CdI2-type VI₂ (No. 164) by r2SCAN+U+rVV10 shifted to the HSE06 gap -> refractive index at 589 nm (across c) 2.25, refractive index at 589 nm (along c) 2.16
BaReH9 (P63/mmc) by r2SCAN shifted to the HSE06 gap -> refractive index at 589 nm (across c) 1.94, refractive index at 589 nm (along c) 2.00
ErAsO4 (I41/amd) by r2SCAN shifted to the HSE06 gap -> refractive index at 589 nm (across c) 1.78, refractive index at 589 nm (along c) 1.88
C₁₅H₁₁N₅O (No. 2) by r2SCAN+rVV10 shifted to the HSE06 gap -> refractive index at 589 nm (at 52° from c) 1.67, refractive index at 589 nm (at 32° from a) 2.03, refractive index at 589 nm (at 40° from b) 2.22
PbP₆N₁₂H₄ (No. 42) by r2SCAN shifted to the HSE06 gap + spin-orbit coupling -> refractive index at 589 nm (along a) 2.04, refractive index at 589 nm (along b) 2.06, refractive index at 589 nm (along c) 2.05
Mn₂PtO₆ (No. 150) by r2SCAN+U shifted to the HSE06 gap -> refractive index at 589 nm (across c) 4.07, refractive index at 589 nm (along c) 3.87
Sr₂Ca(PO₄)₂ (No. 166) by r2SCAN shifted to the HSE06 gap -> refractive index at 589 nm (across c) 1.72, refractive index at 589 nm (along c) 1.73
Ba₈Bi₄H₂O (No. 139) by r2SCAN shifted to the HSE06 gap + spin-orbit coupling -> refractive index at 589 nm (across c) 3.53, refractive index at 589 nm (along c) 3.81